{"formula": "BaMgAuAg", "sg": "R3m", "xc": "MACE-MPA-0 (machine-learned potential)", "volume of the unit cell (hexagonal axes) [Å³]": 342.2, "number of atoms in the cell": 12, "volume per atom [Å³]": 28.52}
{"formula": "BiScKr2F6", "sg": "Fm-3m", "xc": "r²SCAN", "cell volume V [Å³]": 671.2, "number of formula units Z": 4}
{"formula": "Cs2TlLaF6", "sg": "P21/c", "xc": "r²SCAN", "unit cell volume [Å³]": 477.0, "number of atoms in the cell": 20}
{"formula": "Fe7Pt", "sg": "Pmmm", "xc": "r²SCAN", "unit-cell volume (8 atoms) [Å³]": 98.88}
{"formula": "Zr2Ni3P3", "sg": "Pnma", "xc": "r²SCAN", "unit-cell volume [Å³]": 445.1, "number of atoms in the cell": 32}
{"formula": "FeCoPt2", "sg": "P4/mmm", "xc": "GGA-PBEsol", "unit cell volume [Å³]": 52.84, "number of formula units Z": 1, "volume per atom [Å³]": 13.21}
{"formula": "In3SbAs2", "sg": "P3m1", "xc": "SevenNet-l3i5 (machine-learned potential)", "conventional cell volume [Å³]": 191.8, "number of atoms in the cell": 6, "volume per atom [Å³]": 31.96}
{"formula": "Sn5ZnS3Se3", "sg": "R3", "xc": "MACE-MPA-0 (machine-learned potential)", "unit cell volume (hexagonal axes) [Å³]": 1122, "number of atoms in the cell": 36}
{"formula": "BaPbAsI", "sg": "Pmm2", "xc": "GGA-PBE", "unit-cell volume (4 atoms) [Å³]": 205.3}
{"formula": "ordered CdS0.2Te0.8", "sg": "I-4m2", "xc": "GGA-PBEsol", "unit cell volume [Å³]": 641.3, "number of atoms in the cell": 20, "volume per atom [Å³]": 32.06}
{"formula": "cadmium monosulfide (CdS)", "sg": "P63mc", "xc": "r²SCAN", "conventional cell volume [Å³]": 406.2, "number of atoms in the cell": 16, "volume per atom [Å³]": 25.39}
{"formula": "NiCu7", "sg": "C2/m", "xc": "GFN1-xTB (tight binding)", "unit cell volume (16 atoms) [Å³]": 218.4}
{"formula": "BiAs3", "sg": "Pmm2", "xc": "r2SCAN+rVV10", "unit-cell volume (4 atoms) [Å³]": 100.8, "volume per atom [Å³]": 25.21}
{"formula": "ordered Mg0.75Hg0.25Se", "sg": "P-43m", "xc": "r²SCAN", "volume of the unit cell (8 atoms) [Å³]": 215.9}
{"formula": "ordered Cs0.75Na0.25Pb", "sg": "Pmmn", "xc": "r²SCAN", "volume of the unit cell [Å³]": 782.7, "number of atoms in the cell": 16}
{"formula": "Y6Ru2Ga", "sg": "Immm", "xc": "r²SCAN", "unit cell volume (Z = 4) [Å³]": 911.9}
{"formula": "ditantalum pentoxide (Ta2O5)", "sg": "Pmmm", "xc": "r²SCAN", "unit-cell volume (Z = 2) [Å³]": 195.7, "volume per atom [Å³]": 13.98}
{"formula": "PbSiO4", "sg": "Cmmm", "xc": "GGA-PBEsol", "volume of the conventional unit cell [Å³]": 129.9, "number of formula units Z": 2}
{"formula": "W6Mo3Cr", "sg": "P21/m", "xc": "r²SCAN", "unit cell volume [Å³]": 308.2, "number of atoms in the cell": 20}
{"formula": "BeCd2Te3", "sg": "P3m1", "xc": "PET-MAD-S 1.6 (machine-learned potential)", "cell volume [Å³]": 185.0, "number of formula units Z": 1}
{"formula": "CaZn2WO6", "sg": "R3", "xc": "r²SCAN", "volume of the unit cell (hexagonal axes, Z = 3) [Å³]": 356.3, "volume per atom [Å³]": 11.88}
{"formula": "In4PBiSb2", "sg": "R3m", "xc": "PET-MAD-S 1.6 (machine-learned potential)", "volume of the unit cell (hexagonal axes, 24 atoms) [Å³]": 799.2}
{"formula": "Ca2NI", "sg": "P63/mmc", "xc": "r2SCAN+rVV10", "unit cell volume [Å³]": 179.3, "number of formula units Z": 2}
{"formula": "Ba2TiPdO6", "sg": "Fm-3m", "xc": "r²SCAN", "volume of the unit cell [Å³]": 512.8, "number of atoms in the cell": 40}
{"formula": "InSn2Br5", "sg": "I4/mcm", "xc": "r2SCAN+rVV10", "conventional cell volume [Å³]": 974.4, "number of atoms in the cell": 32}
{"formula": "BiSnGeO5", "sg": "P1", "xc": "r2SCAN+rVV10", "conventional cell volume (16 atoms) [Å³]": 229.9}
{"formula": "AlLuO3", "sg": "P3m1", "xc": "PET-OMat-S (machine-learned potential)", "conventional cell volume (5 atoms) [Å³]": 60.90, "volume per atom [Å³]": 12.18}
{"formula": "K2ZnSe2", "sg": "Ibam", "xc": "N12", "unit cell volume [Å³]": 583.5, "number of atoms in the cell": 20, "volume per atom [Å³]": 29.18}
{"formula": "V6RhCu", "sg": "Pm-3", "xc": "r²SCAN", "volume of the conventional unit cell (8 atoms) [Å³]": 104.6, "volume per atom [Å³]": 13.07}
{"formula": "hexagonal BaZrSe3", "sg": "P63/mmc", "xc": "SevenNet-0 (machine-learned potential)", "unit-cell volume [Å³]": 292.2, "number of formula units Z": 2}
{"formula": "Sr15Cu8PdO24", "sg": "C2", "xc": "r2SCAN+U", "cell volume V [Å³]": 1374, "number of atoms in the cell": 96, "volume per atom [Å³]": 14.31}
{"formula": "germanium(IV) oxide (GeO2)", "sg": "P21/c", "xc": "r²SCAN", "cell volume V [Å³]": 675.4, "number of formula units Z": 16}